Within HSE06, LiNaCsP (space group R3m) is found to have a density of 2.627 g cm⁻³, an average nearest-neighbor distance ⟨dNN⟩ of 2.910 angstrom, an a of 4.634 angstrom, a lattice parameter c of 19.76 angstrom and a ⟨d⟩ from the P site to its 6 NNs of 2.752 angstrom. Within r2SCAN, AlCo₇ (space group Im3̄m) is found to have a density of 8.13 g cm⁻³, a ΔE vs. competing phases of 12 meV atom⁻¹, an energy of cohesion of 4.71 eV per atom and a Fermi-level density of states of 0.67 per eV per atom. Within r2SCAN+rVV10, Al₇LiAs₆S₂ (space group P4̄m2) is found to have a density of 3.36 g cm⁻³, a ΔE vs. competing phases of 23 meV atom⁻¹ and an energy of cohesion of 4.07 eV per atom. Within r2SCAN, Pd₁₃Te₂ (space group C2/m) is found to have a density of 11.49 g cm⁻³, a ΔE vs. competing phases of 20 meV atom⁻¹, an energy of cohesion of 4.00 eV per atom and a Fermi-level density of states of 0.64 per eV per atom. Bi₃YO₄Se₂ (space group Amm2) was studied in HSE06, where its density equals 8.577 g cm⁻³, its average nearest-neighbor distance ⟨dNN⟩ equals 2.454 angstrom, its a equals 5.453 angstrom, its lattice parameter b equals 5.453 angstrom, its lattice parameter c equals 12.21 angstrom and its average distance from Bi to its 4 nearest neighbors equals 2.287 angstrom. Within r2SCAN+rVV10, GaAl(H₂S)BrCl₅·H₂O (space group P2₁) is found to have a density of 2.30 g cm⁻³, a ΔE vs. competing phases of -2 meV atom⁻¹ and an energy of cohesion of 3.34 eV per atom. AuCdTb₁₁Ge₈Si₃O₄₂ (space group C2/m) was studied in r2SCAN, where its density equals 7.74 g cm⁻³ and its ΔE vs. competing phases equals 48 meV atom⁻¹. Within r2SCAN, TaLi₂O₃ (space group Pmc2₁) is found to have a density of 7.19 g cm⁻³, a ΔE vs. competing phases of 24 meV atom⁻¹ and an energy of cohesion of 5.92 eV per atom. Within r2SCAN, PdHo₂BaO₅ (space group P4/mbm) is found to have a density of 8.85 g cm⁻³. NaLiPt4Al8 (space group P-3m1) was studied in r2SCAN, where its density equals 7.32 g cm⁻³, its ΔE vs. competing phases equals 21 meV atom⁻¹, its energy of cohesion equals 4.73 eV per atom and its Fermi-level density of states equals 0.34 per eV per atom. Within rev-vdW-DF2, Pm2BiI2 (space group R-3m) is found to have a density of 6.79 g cm⁻³, a ΔE vs. competing phases of -28 meV atom⁻¹ and a Fermi-level density of states of 0.32 per eV per atom. a-Co₅₅Fe₂₁Zr₁₄B₁₀ was studied in r2SCAN (remark: a learned potential made the glass), where its density equals 7.94 g cm⁻³. Within r2SCAN, ZnIr₂Ni₉ (space group P3̄m1) is found to have a density of 11.80 g cm⁻³, a ΔE vs. competing phases of 15 meV atom⁻¹, an energy of cohesion of 4.83 eV per atom and a Fermi-level density of states of 1.06 per eV per atom. Sr₄O₆S₂ (space group P1) was studied in r2SCAN, where its density equals 3.92 g cm⁻³, its ΔE vs. competing phases equals 75 meV atom⁻¹ and its energy of cohesion equals 5.05 eV per atom. Within r2SCAN+rVV10, amorphous Al82Y18 oxide (remark: a learned potential made the glass) is found to have a density of 3.59 g cm⁻³. Within r2SCAN+rVV10, Hg2PtSnSe4 (space group I-4) is found to have a density of 7.68 g cm⁻³, a ΔE vs. competing phases of 294 meV atom⁻¹, an energy of cohesion of 2.82 eV per atom and a Fermi-level density of states of 0.14 per eV per atom.